First-principles data

Calculations on FrUTaO₆ (space group #76) (temperature: 300) with DFT (r2SCAN) yield a κ_L along the highest-κ direction at 300 K (r2SCAN, BTE) of 1.60 W m⁻¹ K⁻¹, a κ_L (avg., isotopically pure, 300 K, r2SCAN-BTE) of 1.40 W m⁻¹ K⁻¹, a relative weight of four-phonon processes in the scattering of heat-conducting phonons at 300 K (r2SCAN Boltzmann transport) of 15 % and a thermal-conductivity-weighted median phonon mean free path at 300 K from r2SCAN BTE calculations of 5.3 nm.
Calculations on a 2D sheet of TaIrS₄ (space group #31) (2 layers) with PET-OMat-S+D3(BJ) (machine-learned potential) yield an energy of cleavage of 0.5 J m⁻².
Calculations on α-SnS (space group #62) with optB86b-vdW yield a crystal density of 5.13 g cm⁻³ and an energy relative to competing phases of -120 meV per atom. Measurements on it find a density of 5.08 g/cm³ (orthorhombic).
With DFT-PBEsol, we obtain for zinc-blende GaSb (space group F-43m) (at 2 GPa) a bulk modulus K of 61 GPa. Experimentally, GaSb (F-43m) at ambient pressure has a bulk modulus of 56.5 GPa.
Calculations on Hg2S3O10 (space group P2/c) with DFT (r2SCAN) yield a total magnetic moment per atom of 0.0 μB per atom.
With DFT (r2SCAN), we obtain for TlBa₂TeO₆ (space group #12) a ΔH_f of -2.0 eV/atom.
With r2SCAN+rVV10, we obtain for BaBe₄F₁₀ (space group #82) a crystal density of 2.60 g cm⁻³ and a cohesive energy (E_coh) of 5.34 eV/atom.
Calculations on RaBaFeMoO₆ (space group #216) with r2SCAN+U yield a computed E_gap of 1.0 eV.
With PBEsol on HSE06 bands+SOC, we obtain for cubic BP a direction-averaged μ_e at 300 K of 1393 cm²/Vs and an isotropically averaged hole mobility (T = 300 K) of 1014 cm²/Vs. As measured, it has an electron mobility of 40 cm²/(V s) (300 K) and a hole mobility of 70 cm²/(V s) (sphalerite, 300 K, low-temperature form).
Calculations on ordered Sc₀.₅Al₀.₅N (space group #166) with DFT-PBEsol yield a bulk modulus K of 233 GPa.
Calculations on La₃ScAs₄ (space group #221) with DFT-PBEsol yield a computed E_gap of 0.0 eV.
With DFT (r2SCAN), we obtain for LaMgNi8B2 (space group P6/mmm) a crystal density of 7.50 g cm⁻³, an energy relative to competing phases of -14 meV per atom, a cohesive energy (E_coh) of 4.94 eV/atom and a density of states at the Fermi level of 0.27 per eV per atom.
With DFT (r2SCAN), we obtain for NbO2F (space group P3m1) a ΔH_f of -3.0 eV/atom.
Calculations on Ba₂BiInO₆ (space group #148) with G₀W₀@r2SCAN yield a computed E_g,dir − E_g (G0W0, no excitonic effects) of 0.08 eV.
Calculations on BaPt₂Bi₂ (space group #129) with r2SCAN+rVV10 yield a current spin polarization (I_maj − I_min)/(I_maj + I_min) of 0.0 %, a v_F (rms) of 5.17 10⁵ m/s, a min. plasma freq. over all directions of 1.98 eV, a ρλ product of 18.3 10⁻¹⁶ Ω m², a ρ_0λ along the optimal transport axis of 13.3 10⁻¹⁶ Ω m² and a resistivity–mean free path product along the least favorable axis of 70.4 10⁻¹⁶ Ω m².
Calculations on HgZnSeTe (space group P3m1) with DFT (LDA) yield a minimum optical phonon frequency ω_min at the Γ point (imaginary modes negative) of 21.38 cm⁻¹.
Calculations on BeTe (space group R3m) with DFT (r2SCAN) yield a ΔH_f of -0.5 eV/atom.
Calculations on rock-salt YAs (space group #225) with DFT-PBEsol yield a density of states within about 0.2 eV of the Fermi energy of 0.118 states/eV per atom, a polarization-averaged intraband plasma energy of 2.561 eV and a directionally averaged resistivity–mean free path product of 54.38 10⁻¹⁶ Ω m².
Calculations on rhombohedral GeTe (+1.6% biaxial strain in the (0001) plane) with DFT-PBE yield a hole effective mass m_h* harmonically averaged over directions of 0.254 m₀. Measurements on GeTe (R3m) find a hole mass of 0.3 m_e (2e+20 carriers per cm³, density-of-states).
Calculations on Ba₄S₃O (space group #221) with HSE06@PBE yield a computed E_gap of 2.9 eV.
With revPBE, we obtain for γ-TiAl (space group P4/mmm) (+3% biaxial strain in the (001) plane) a density of states within about 0.2 eV of the Fermi energy of 0.968 states/eV per atom, an average band velocity magnitude at E_F of 3.538 10⁵ m/s, a strain energy of 14.81 meV per atom and a mean in-plane stress σ_∥ (positive = tensile) of 4.183 GPa.
With hybrid DFT (HSE06), we obtain for K₂MgSn (space group #194) a computed direct band gap of 0.20 eV.
Calculations on Pb₃WO₅I₂ (space group #63) with DFT (r2SCAN) yield a computed direct band gap of 2.37 eV.
With DFT (r2SCAN), we obtain for Yb₃InN (space group #221) a volume of 22 A^3/atom.
With DFT-PBEsol, we obtain for NpNiB₄ (space group #55) a crystal density of 10.13 g cm⁻³ and a density of states at the Fermi level of 0.71 per eV per atom.
With DFT (r2SCAN), we obtain for Al3BP4O16 (space group I-4) a crystal density of 2.38 g cm⁻³, an energy relative to competing phases of 15 meV per atom and a cohesive energy (E_coh) of 5.91 eV/atom.
Calculations on NaTlF₄ (space group #141) with DFT (r2SCAN) yield a crystal density of 6.52 g cm⁻³, an energy relative to competing phases of -37 meV per atom and a cohesive energy (E_coh) of 3.49 eV/atom.
With MACE-MPA-0+D3(BJ) (machine-learned potential), we obtain for 2H-SnS₂ a volume of 22 A^3/atom.
With r2SCAN+U, we obtain for CoMn₂O₄ (space group #88) a volume of 11 A^3/atom.
Calculations on ordered Hg₀.₅Mg₀.₅Se₀.₅Te₀.₅ (space group #25) with DFT-PBE yield a volume of 32 A^3/atom.
With r2SCAN+D4, we obtain for Bi₂Ti₂S₅ (space group #187) an energy width of the hyperbolic regime of 0.40 eV, a C*_ab of 4, a lightness L* of 77, an a* (CIE 1976 L*a*b*) of -4, a b* (yellowness/blueness) of 2 and a lowest plasma energy E_p over electric-field directions of 0.85 eV.
Calculations on rock-salt TiN (space group #225) (+0.8% uniaxial strain along [111]) with DFT (r2SCAN) yield a ρ_ab (phonon-limited, 300 K) of 17.18 micro-ohm cm, a c-axis electron-phonon resistivity at 300 K of 17.55 micro-ohm cm, a λ of 0.771 and an electron mean free path at 300 K of 3.624 nm. Measurements on unstrained TiN (face-centred cubic, Fm-3m) find a resistivity of 25 μΩ cm (298 K). Measurements on unstrained TiN (fcc, Fm-3m) find a resistivity of 21.7 μΩ cm (293 K).